Computed values

At the r2SCAN level, VIr3Al2 [P4/mmm] shows a ρλ product along the least favorable axis of 18.6 ×10⁻¹⁶ Ω m².
At the r2SCAN+U level, Ni2Fe3Sn(PO4)6 [R3] shows a ρλ product along the least favorable axis of 152 ×10⁻¹⁶ Ω m² and a spin polarization of the current of -4 %.
According to r2SCAN+rVV10, La<sub>4</sub>BiPSe<sub>2</sub> [P2/m] has a ρλ product along the least favorable axis of 27.5 ×10⁻¹⁶ Ω m².
At the r2SCAN level, WPt<sub>6</sub>Au [P4/mmm] shows a ρλ product along the least favorable axis of 24.5 ×10⁻¹⁶ Ω m².
At the r2SCAN level, ScTi<sub>2</sub>Ru<sub>3</sub> [P4/mmm] shows a ρλ product along the least favorable axis of 14.7 ×10⁻¹⁶ Ω m².
At the r2SCAN level, LaRhCuSn2 [P4/nmm] shows a ρλ product along the least favorable axis of 22.9 ×10⁻¹⁶ Ω m².
According to r2SCAN, YSc<sub>2</sub>Pt<sub>3</sub> [P4/mmm] has a ρλ product along the least favorable axis of 9.71 ×10⁻¹⁶ Ω m².
At the r2SCAN level, YSc<sub>5</sub>Mg<sub>4</sub> [P4/mmm] shows a ρλ product along the least favorable axis of 31.9 ×10⁻¹⁶ Ω m² and a spin polarization of the current of -7 %.
According to r2SCAN, CoPd<sub>12</sub>Au<sub>3</sub> [P4/mmm] has a ρλ product along the least favorable axis of 9.78 ×10⁻¹⁶ Ω m² and a spin polarization of the current of 27 %.
At the r2SCAN level, Sc<sub>2</sub>MgRh<sub>3</sub> [P-3m1] shows a ρλ product along the least favorable axis of 16.0 ×10⁻¹⁶ Ω m².
According to r2SCAN, Cu<sub>4</sub>As [I4/m] has a ρλ product along the least favorable axis of 12.3 ×10⁻¹⁶ Ω m².
At the r2SCAN level, Y<sub>3</sub>Pd<sub>4</sub> [R-3] shows a ρλ product along the least favorable axis of 27.7 ×10⁻¹⁶ Ω m².
At the r2SCAN level, LiRhCu6 [P-6m2] shows a ρλ product along the least favorable axis of 12.9 ×10⁻¹⁶ Ω m².
According to r2SCAN, BaPd<sub>3</sub>Ag<sub>9</sub> [C2/m] has a ρλ product along the least favorable axis of 18.7 ×10⁻¹⁶ Ω m².
At the r2SCAN level, Y<sub>5</sub>FeAg<sub>2</sub> [Pbam] shows a ρλ product along the least favorable axis of 49.6 ×10⁻¹⁶ Ω m².
According to r2SCAN, Ni<sub>9</sub>PdAl<sub>2</sub> [P4/mmm] has a ρλ product along the least favorable axis of 14.0 ×10⁻¹⁶ Ω m² and a spin polarization of the current of 45 %.
According to r2SCAN, Ca<sub>2</sub>Cu<sub>15</sub>Al<sub>2</sub> [R-3m] has a ρλ product along the least favorable axis of 13.0 ×10⁻¹⁶ Ω m².
According to r2SCAN+rVV10, Nb<sub>2</sub>TeSe<sub>8</sub> [I422] has a ρλ product along the least favorable axis of 948 ×10⁻¹⁶ Ω m².
At the r2SCAN level, Ba<sub>6</sub>Pt<sub>2</sub>Ag [R3] shows a ρλ product along the least favorable axis of 49.3 ×10⁻¹⁶ Ω m².
At the r2SCAN level, YPt<sub>2</sub>Al<sub>2</sub> [P4/nmm] shows a ρλ product along the least favorable axis of 34.4 ×10⁻¹⁶ Ω m².
According to r2SCAN, Zr<sub>4</sub>C<sub>2</sub>SbP [P-6m2] has a ρλ product along the least favorable axis of 94.5 ×10⁻¹⁶ Ω m².
At the r2SCAN level, NiCu<sub>2</sub>Al<sub>2</sub> [C2/c] shows a ρλ product along the least favorable axis of 12.8 ×10⁻¹⁶ Ω m².
According to r2SCAN, Zn<sub>2</sub>Ga<sub>2</sub>Al<sub>3</sub> [P-1] has a ρλ product along the least favorable axis of 9.22 ×10⁻¹⁶ Ω m².
At the r2SCAN level, Ni<sub>7</sub>GeSi<sub>2</sub> [I4/mmm] shows a ρλ product along the least favorable axis of 13.3 ×10⁻¹⁶ Ω m².